Within r2SCAN, SrZn11 [I41/amd] is found to have a worst-axis resistivity scaling figure of merit ρ0 × λ of 27.4 ×10⁻¹⁶ Ω m².
TiSi3O8 [C2/m] was studied in r2SCAN, where its lowest zone-center optical phonon frequency (negative if imaginary) equals 144.0 cm^-1.
Within HSE06, monoclinic C12H16FeN2O8 [C2/m, monoclinic] is found to have a theoretical band gap Eg of 2.4 eV.
The (011) facet of orthorhombic Y2Ru2In [Immm, orthorhombic] (outermost layer a half layer of In, subsurface YRu) was studied in r2SCAN, where its specific surface energy equals 1.4 J/m2.
rhombohedral Sc3O3(AsO4) [R3m, rhombohedral] was studied in r2SCAN, where its principal EFG component Vzz at the Sc site equals -4.02 ×10²¹ V/m², its Sc quadrupolar asymmetry parameter ηQ equals 0.48, its magnitude of e²qQ/h at the Sc site equals 21.4 MHz, its highest nuclear quadrupole resonance frequency of scandium equals 4.47 MHz, its principal EFG component Vzz at the As site equals 5.18 ×10²¹ V/m² and its As quadrupolar asymmetry parameter ηQ equals 0.00.
monoclinic Fe8Co2Si [C2/m, monoclinic] was studied in r2SCAN, where its worst-axis resistivity scaling figure of merit ρ0 × λ equals 13.7 ×10⁻¹⁶ Ω m² and its current spin polarization equals 72 %.
Within r2SCAN, hexagonal Ru3Pt [P-6m2, hexagonal] is found to have a plasma frequency ωp of 6.93 eV, a root mean square (RMS) electron velocity on the Fermi surface of 5.82 ×10⁵ m/s, an interconnect figure of merit ρλ of 6.33 ×10⁻¹⁶ Ω m², a smallest principal plasma frequency of 5.27 eV, a largest principal value of ωp of 7.63 eV and a product of resistivity and electron mean free path along the most favourable axis of 5.18 ×10⁻¹⁶ Ω m².
orthorhombic MgHf5Ir6 [Immm, orthorhombic] was studied in r2SCAN, where its volume-specific absorption cross-section σ_abs/V of a small sphere in H₂O (400–700 nm) equals 14 μm²/μm³ and its volume-specific absorption cross-section σ_abs/V of a small sphere in H₂O (700–1350 nm) equals 4.5 μm²/μm³.
Within r2SCAN, orthorhombic Hf5TaRu6 [Immm, orthorhombic] is found to have a perceptual lightness L* of 76, a CIELAB a* of 2, a CIELAB b* of 1 and a C* value in CIELAB color space of 2.
Electrons in LiTlHPO3 [C2] was studied in r2SCAN with spin–orbit coupling, where its 300 K Seebeck coefficient when doped to 1e+18 carriers per cubic centimeter equals -681 μV K⁻¹, its 300 K Seebeck coefficient when doped to 1e+19 carriers per cubic centimeter equals -482 μV K⁻¹, its 300 K Seebeck coefficient when doped to 1e+20 carriers per cubic centimeter equals -286 μV K⁻¹ and its 300 K Seebeck coefficient when doped to 1e+21 carriers per cubic centimeter equals -110 μV K⁻¹.
Within r2SCAN, rhombohedral Zr4Ni4GaGe2As [R3m, rhombohedral] is found to have a theoretical lowest direct bandgap of 0.11 eV.
Within r2SCAN with spin–orbit coupling, electrons in tetragonal Ba2SrTi2O7 [I4/mmm, tetragonal] is found to have a 300 K Seebeck coefficient when doped to 1e+18 carriers per cubic centimeter of -520 μV K⁻¹, a 300 K Seebeck coefficient when doped to 1e+19 carriers per cubic centimeter of -323 μV K⁻¹, a 300 K Seebeck coefficient when doped to 1e+20 carriers per cubic centimeter of -142 μV K⁻¹ and a 300 K Seebeck coefficient when doped to 1e+21 carriers per cubic centimeter of -28 μV K⁻¹.
orthorhombic La3SiO2N3 [Fmm2, orthorhombic] was studied in r2SCAN, where its mean La Bader volume equals 18.0 Å³, its mean Si Bader volume equals 3.2 Å³, its mean O Bader volume equals 13.1 Å³ and its mean N Bader volume equals 15.1 Å³.
Hf2ZrIn3 [Cmmm] was studied in r2SCAN, where its electron occupation of the 5p subshell per indium atom equals 2.3 and its band center ε_5p − EF of occupied In states equals -3.06 eV.
Electrons in monoclinic Na3AlH6 [P2_1/c, monoclinic] was studied in HSE06 with spin–orbit coupling, where its (S²σ/τ)_max at T = 600 K subject to abs(S) ≥ 100 μV/K equals 7.3 ×10¹⁰ W/(m K² s) and its (S²σ/τ)_max at T = 900 K subject to abs(S) ≥ 100 μV/K equals 15 ×10¹⁰ W/(m K² s).
Within r2SCAN, cubic Mg3AgIn [Pm-3m, cubic] is found to have an interband contribution to ε2 at 0.5 eV of 63, an interband contribution to ε2 at 0.75 eV of 98, an interband contribution to ε2 at 1 eV of 76, an interband contribution to ε2 at 1.25 eV of 56, an interband contribution to ε2 at 1.5 eV of 31 and an interband contribution to ε2 at 2 eV of 21.